Within r2SCAN+rVV10, harmonic, intermetallic Li4Sn in I4/m is found to have a ratio of the lowest phonon gap's upper edge to its lower (1 if there is no gap) by r2SCAN of 1.22, a zero-point energy by r2SCAN of 45.2 meV per atom and a vibrational entropy at 298 K by r2SCAN of 133.0 J/(mol K).

intermetallic CuAgZn6 in P4/mmm was studied in r²SCAN, where its energy above hull equals 48 meV/atom, its cohesive energy equals 1.97 eV/atom, its states at Fermi level equals 0.19 per eV per atom, its unenhanced Sommerfeld coefficient equals 3.52 mJ/(mol K²) and its density equals 8.39 g/cm³.

Ag9In4 with Au on 7 of 36 Ag sites and Ga on 8 of 16 In sites was studied in r²SCAN (remark: it fails the test of stability), where its volume change on forming from the elements equals -4.73 %, its heat of formation equals -0.0682 eV/atom and its energy above competing phases equals 0.045 eV/atom.

Sr3Au2Ge2 (strontium gold germanide) in C2/m was studied in r²SCAN, where its energy above hull equals 30 meV/atom, its cohesive energy equals 3.59 eV/atom, its states at Fermi level equals 0.43 per eV per atom, its unenhanced Sommerfeld coefficient equals 7.07 mJ/(mol K²), its density equals 6.82 g/cm³ and its formation energy with spin-orbit coupling equals -0.740 eV/atom.

Cs3Co2F9 (cesium cobalt fluoride) in C2/c was studied in r2SCAN+U, where its isochoric heat capacity (50 K) equals 108 J/(mol K), its isochoric heat capacity (100 K) equals 192 J/(mol K), its isochoric heat capacity (200 K) equals 276 J/(mol K), its isochoric heat capacity (298 K) equals 309 J/(mol K), its isochoric heat capacity (600 K) equals 337 J/(mol K) and its isochoric heat capacity (1000 K) equals 344 J/(mol K).

Within r²SCAN, intermetallic Ti4Au2Zn5 in P2/m is found to have an energy above hull of 99 meV/atom, a cohesive energy of 3.25 eV/atom, a states at Fermi level of 0.58 per eV per atom, an unenhanced Sommerfeld coefficient of 15.1 mJ/(mol K²), a density of 8.59 g/cm³ and a formation energy with spin-orbit coupling of -0.271 eV/atom.

Li3SrN3 (lithium strontium nitride) in P1 was studied in a learned potential, harmonic, on a structure that the potential relaxed and DFT didn't, where its ratio of the lowest phonon gap's upper edge to its lower (1 if there is no gap) by a learned potential equals 2.15, its zero-point energy by a learned potential equals 67.3 meV per atom and its vibrational entropy at 298 K by a learned potential equals 147.0 J/(mol K).

Within r2SCAN+rVV10, GaAgTeSe in Cc is found to have an isochoric heat capacity (50 K) of 44.4 J/(mol K), an isochoric heat capacity (100 K) of 73.6 J/(mol K), an isochoric heat capacity (200 K) of 91.6 J/(mol K), an isochoric heat capacity (298 K) of 96.0 J/(mol K), an isochoric heat capacity (600 K) of 98.8 J/(mol K) and an isochoric heat capacity (1000 K) of 99.6 J/(mol K).

intermetallic Ca2Bi3 in Pnna was studied in r2SCAN+rVV10, where its energy above hull equals 8 meV/atom, its cohesive energy equals 3.17 eV/atom, its states at Fermi level equals 0.25 per eV per atom, its unenhanced Sommerfeld coefficient equals 2.90 mJ/(mol K²), its density equals 7.37 g/cm³ and its formation energy with spin-orbit coupling equals -0.732 eV/atom.

Within r²SCAN, BiScF6 in R-3 is found to have an isochoric heat capacity (50 K) of 56.8 J/(mol K), an isochoric heat capacity (100 K) of 104.8 J/(mol K), an isochoric heat capacity (200 K) of 155.2 J/(mol K), an isochoric heat capacity (298 K) of 175.2 J/(mol K), an isochoric heat capacity (600 K) of 192.8 J/(mol K) and an isochoric heat capacity (1000 K) of 196.8 J/(mol K).

Within r²SCAN, Pd4GeP in Pnma is found to have an energy above hull of 29 meV/atom, a cohesive energy of 4.43 eV/atom, a states at Fermi level of 0.29 per eV per atom, an unenhanced Sommerfeld coefficient of 4.08 mJ/(mol K²) and a density of 10.01 g/cm³.

Within PBEsol+DMFT, intermetallic CoNi2Pd in P4/mmm (+2% biaxial strain in the (001) plane) is found to have an electronic heat capacity coefficient γ of 110.40 mJ/(mol K²).

Within PBEsol+DMFT, intermetallic V5RhIn2 in P-4m2 is found to have an electronic heat capacity coefficient γ of 13.744 mJ/(mol K²).

Within PBEsol, orthorhombic calcium chloride (CaCl2) in Pnnm is found to have a lowest optical phonon at the zone centre (negative if imaginary) of 40.30 cm⁻¹, a mean linear thermal expansion coefficient at 300 K of 24.38 10⁻⁶/K, a mean Grüneisen parameter at 300 K of 1.090, a heat capacity at constant pressure at 300 K of 72.57 J/(mol K) and an entropy at 298.15 K of 111.66 J/(mol K). In experiments on CaCl2 (Pnnm), the linear thermal expansion coefficient is 22.3 10⁻⁶/K (300 to 463 K), the heat capacity is 72.63 J/(mol K) (298 K) and the standard entropy is 104.6 J/(mol K) (hydrophilite, 298.15 K).

Within PET-MAD, harmonic, at constant volume, on a structure that the potential relaxed and DFT didn't, CaHfO (calcium hafnium oxide) in Pmmn is found to have a harmonic heat capacity at 298 K by a learned potential of 66.6 J/(mol K).

Within r2SCAN+rVV10, Al2MgTe3Se in P1 is found to have a vibrational entropy (50 K) of 41.3 J/(mol K), a vibrational entropy (100 K) of 99.4 J/(mol K), a vibrational entropy (200 K) of 188.3 J/(mol K), a vibrational entropy (298 K) of 250.6 J/(mol K), a vibrational entropy (600 K) of 366.8 J/(mol K) and a vibrational entropy (1000 K) of 455.0 J/(mol K).